According to DFT-r2SCAN, trigonal Sr3Au6Ge2Si (#164) has an electric field gradient Vzz at Ge of -8.29 ×10²¹ V/m², a germanium electric field gradient (EFG) asymmetry parameter of 0.00, an absolute value of eQV_zz/h at the germanium nucleus of 39.3 MHz, a max. NQR freq. (Ge) of 6.54 MHz, an electric field gradient Vzz at Si of 1.93 ×10²¹ V/m² and a silicon electric field gradient (EFG) asymmetry parameter of 0.00.

At the DFT-r2SCAN level, Zr4AgSi4 (C2/m) shows a mean net atomic charge of Zr from Bader analysis of 1.39 e, a mean net atomic charge of Ag from Bader analysis of -0.80 e and a mean net atomic charge of Si from Bader analysis of -1.19 e.

At the DFT-r2SCAN level, rhombohedral Zr2WMn3 (#166) shows a Js of 0.48 T and a DOS spin polarization at EF of -3 %.

At the r2SCAN+rVV10 level, monoclinic LiSn2BrCl4 (#12) shows a me* (DOS) of 0.53 m0, an electron effective density of states (Nc) at 300 K of 9.6e+18 cm⁻³, a spacing of the two lowest CBs of 0.32 eV, a hole eff. mass of 1.5 m0, a hole DOS mass mdh of 2.2 m0 and a hole effective density of states (Nv) at 300 K of 8e+19 cm⁻³.

At the r2SCAN+U+rVV10 level, triclinic NaCu2TeCl8 (#2) shows an occupied Cl 3p band center relative to the valence band maximum of -2.78 eV.

At the r2SCAN+rVV10 level, a rutile IrO2 (100)/orthorhombic Ag2O3 (010) junction (remark: this method failed a lab check: work of separation) shows a work per unit area to separate the interface into two free surfaces of 3.13 J/m².

At the r2SCAN with HSE06's shift level, non-crystalline tin zinc zirconium indium oxide (Sn0.54Zn0.31Zr0.08In0.07O1.655) (remark: a learned potential made the glass) shows a real part of the refractive index at 633 nm of 2.066.

According to r2SCAN+rVV10, rhombohedral YAg3Te3 (#148) has a 11 component of the elastic stiffness tensor in Voigt notation of 65.6 GPa, a 12 component of the elastic stiffness tensor in Voigt notation of 31.8 GPa, a 13 component of the elastic stiffness tensor in Voigt notation of 28.7 GPa, a 33 component of the elastic stiffness tensor in Voigt notation of 77.3 GPa, a 44 component of the elastic stiffness tensor in Voigt notation of 17.3 GPa and a 14 component of the elastic stiffness tensor in Voigt notation of 2.3 GPa.